Computed values

| formula | space group | theory | result | experimental value |
|---|---|---|---|---|
| Cu4HfO4 | No. 54 | PET-MAD, harmonic, on a structure that the potential relaxed and DFT didn't | upper-to-lower edge frequency ratio of the lowest phonon band gap (machine-learning potential, 1 if no gap) 1.36; E_ZP (ML potential) 54.0 meV/atom; vibrational entropy at 298 K by a learned potential 238.5 J/(mol K) | - |
| Ca3Ag4Au4 | No. 71 | r²SCAN | energy above the hull (EAH) 53 meV/atom; cohesive energy 3.33 eV atom⁻¹; density of states at the Fermi level 0.33 per eV per atom; γ_band 8.6 mJ/(mol K²); ρ_calc 9.07 g/cm3; formation enthalpy with spin-orbit coupling -0.474 eV atom⁻¹ | - |
| Co2Ni | No. 62 | PBEsol+DMFT | Sommerfeld constant 57.66 mJ/(mol K²) | - |
| rock-salt zirconium(III) nitride (ZrN) | No. 225 | r²SCAN, harmonic | upper-to-lower edge frequency ratio of the lowest phonon band gap (r2SCAN, 1 if no gap) 1.9; zero-point vibrational energy (ZPVE) from the r2SCAN meta-GGA 60.9 meV/atom; r²SCAN-calculated S_vib at 298 K 39.2 J/(mol K) | standard entropy = 9.23 cal/(mol K) (298 K) |
| Al4GeC2 | Fd-3m | PET-MAD, harmonic, on a structure that the potential relaxed and DFT didn't | upper-to-lower edge frequency ratio of the lowest phonon band gap (machine-learning potential, 1 if no gap) 1.12; E_ZP (ML potential) 68.2 meV/atom; vibrational entropy at 298 K by a learned potential 122.5 J/(mol K) | - |
| In3BN2P2 | No. 115 | PBEsol | minimum optical phonon frequency ω_min at the Γ point (imaginary modes negative) 67.91 cm⁻¹; mean coefficient of linear thermal expansion at room temperature 4.071 ppm/K; macroscopic Grüneisen parameter at room temperature 0.698; isobaric heat capacity C_p at room temperature 160.96 J/(mol K); S_298.15 184.40 J/(mol K) | - |
| Sc2IrAl3 | No. 166 | r²SCAN | energy above the hull (EAH) 56 meV/atom; cohesive energy 5.14 eV atom⁻¹; density of states at the Fermi level 0.62 per eV per atom; γ_band 8.70 mJ/(mol K²); ρ_calc 5.90 g/cm3; formation enthalpy with spin-orbit coupling -0.810 eV atom⁻¹ | - |
| rhombohedral antimony tritelluride (Sb2Te3) | - | r²SCAN+rVV10, quasi-harmonic to first order, at constant pressure, with the electrons' part, if any | heat capacity at constant pressure at room temperature (r2SCAN) 124.5 J/(mol K) | heat capacity = 120 J/(mol K) |
| ScPd6Au5 | No. 71 | r²SCAN | energy above the hull (EAH) 0.0 meV/atom; cohesive energy 4.20 eV atom⁻¹; density of states at the Fermi level 0.27 per eV per atom; γ_band 7.7 mJ/(mol K²); ρ_calc 14.22 g/cm3; formation enthalpy with spin-orbit coupling -0.394 eV atom⁻¹ | - |
| Hf5Co4Ru | P4/mmm | r²SCAN | energy above the hull (EAH) 8 meV/atom; cohesive energy 6.20 eV atom⁻¹; density of states at the Fermi level 0.38 per eV per atom; γ_band 8.9 mJ/(mol K²); ρ_calc 12.66 g/cm3; formation enthalpy with spin-orbit coupling -0.506 eV atom⁻¹ | - |
| Ni3PtN | No. 221 | PBEsol+DMFT | Sommerfeld constant 18.035 mJ/(mol K²) | - |
| Ce3NpZr2N6 | No. 12 | r²SCAN | energy above the hull (EAH) 3 meV/atom; cohesive energy 6.48 eV atom⁻¹; density of states at the Fermi level 0.66 per eV per atom; γ_band 18.6 mJ/(mol K²); ρ_calc 8.90 g/cm3; formation enthalpy with spin-orbit coupling -1.789 eV atom⁻¹ | - |